LaMo₂C₂ (space group I4/mmm, #139) / MACE-MPA-0 (machine-learned potential) (remark: doubtful: it relaxed to a cell whose proportions differ from the given one's by over 8%) / highest Γ-point phonon frequency of the simulation cell: 349.4 1/cm
BaSrN6Cl2 (space group Pm) / r²SCAN / highest Γ-point phonon frequency of the simulation cell: 2156 1/cm / mixing energy relative to BaN₃Cl and SrN₃Cl in the P21/m structure: 6.218 meV/atom
NbVF₆ (space group I4/mmm, #139), +1.5% biaxial strain in the (001) plane / r²SCAN / highest Γ-point phonon frequency of the simulation cell: 573.5 1/cm / maximum local spin moment: 2.280 μB / strain-induced change in total energy: 5.597 meV/atom / ⟨σ_∥⟩ (tension positive): 3.522 GPa
TiMn₇Ge₄ (space group C2/m, #12) / PET-OMat-S (machine-learned potential) / highest Γ-point phonon frequency of the simulation cell: 311.5 1/cm
Rb₂NaInI₂Cl₂ (space group P2/m, #10) / HSE / highest Γ-point phonon frequency of the simulation cell: 156.1 1/cm
Li₅AgIn₂Al₄Se₁₂ (space group I-4, #82) / HSE / highest Γ-point phonon frequency of the simulation cell: 388.0 1/cm / mixing energy relative to Ag₃InAl₂Se₆ and Li₃InAl₂Se₆ in the I-4 structure: 0.450 meV/atom
NaLi2I3Br6 (space group C2/m) / AM05 / highest Γ-point phonon frequency of the simulation cell: 238.3 1/cm / mixing energy relative to NaIBr₂ and LiIBr₂ in the R-3m structure: 0.263 meV/atom